DFT results

Formula  Space group  Functional  Remark  Result
LuTiO2  Fm-3m, cubic  r²SCAN  -  net magnetic moment 1.0 μB per formula unit
B2 SmCd  -  GGA-PBEsol  -  total magnetic moment 5.94 μB per formula unit
TiSnSi  P-1, triclinic  r²SCAN  -  M_tot per f.u. 0.00 μ_B
NiAl3O6  R3, rhombohedral  r²SCAN  -  magnetic moment per formula unit 1.0 μB
MnSnTaS6  P3m1, trigonal  optPBE-vdW  another spin order may be lower  magnetic moment 2.96 μB per formula unit
HoNiC2  Amm2  r²SCAN  4f moments left out  total magnetic moment per formula unit 0.00 μB
Ba2Sr2BiNi8V7O32  P1  r2SCAN+U  -  net moment 0.00 μB/formula unit
Zr12As13  P2/m, monoclinic  r²SCAN  -  total spin moment 0.00 μB/formula unit
BiTa3O9  P2_1/m, monoclinic  r2SCANh  -  M_tot per f.u. 0.00 μ_B
Mn3GaO6  Ia-3, cubic  r2SCAN+U  -  magnetic moment per formula unit 0.00 μB
Zr2Pd2CuAu3  P2_1/m, monoclinic  r²SCAN  -  magnetic moment 0.00 μB per formula unit
Mn2AlB2 MAB phase  -  r²SCAN  other calculations of this phase find no net moment  magnetic moment 0.93 μB/formula unit
B2AsP  I-42d, tetragonal  r²SCAN  -  total spin moment 0.00 μB per formula unit
Lu2Se  P6_3/mmc, hexagonal  r²SCAN  -  magnetic moment 1.24 μB per formula unit
CrGeTe3  R-3, rhombohedral  GGA-PBE  -  total spin moment 3.0 μB per formula unit
double perovskite La2MgGeO6  -  r2SCAN+U  -  magnetic moment 0.00 μB per formula unit
Mg(OH)2  Pna21  r2SCAN+D3  -  total spin moment 0.00 μB per formula unit
Sc5MgAl3  P6_3/mcm, hexagonal  r²SCAN  -  total spin moment per formula unit 1.23 μB
CoAgAl  P3m1, trigonal  r²SCAN  another spin order may be lower  total spin moment 1.44 μB per formula unit
Sr2TiVO6  P4/mmm, tetragonal  GGA-PBEsol  other calculations of this phase find no net moment  total magnetic moment 0.56 μB/formula unit
Mn2Os7C  P-6m2, hexagonal  r²SCAN  -  magnetic moment 0.00 μB per formula unit
RhCu2  P-3m1, trigonal  r²SCAN  -  total magnetic moment 0.00 μB per formula unit
Sr2LaRuO6  R-3, rhombohedral  AM05  other calculations of this phase find no net moment  total spin moment 3.0 μB/formula unit
CoAs2O6  P-31m  r2SCAN+rVV10  -  total spin moment per formula unit 0.00 μB
ReNi7  Fm-3m  LDA (VWN)  -  total magnetic moment 0.68 μB/formula unit
Fe3In  Fm-3m, cubic  PBEsol+SOC  another spin order may be lower  net moment per formula unit 6.71 μB
ScRh4Al3  Im-3m  r²SCAN  -  net magnetic moment 0.00 μB per formula unit
spinel CuIr2S4  -  r²SCAN  -  M_tot per f.u. 0.00 μ_B
RbLaF4  Pnma, orthorhombic  HSE  -  total spin moment per formula unit 0.00 μB
ZnNb3Se6  P6_322, hexagonal  r²SCAN  -  total magnetic moment 0.00 μB per formula unit
Cs2Zn3SnP4  Ibam  r²SCAN  -  total spin moment per formula unit 0.00 μB
BaVO3  Pm-3m, cubic  r²SCAN  -  magnetic moment 1.0 μB/formula unit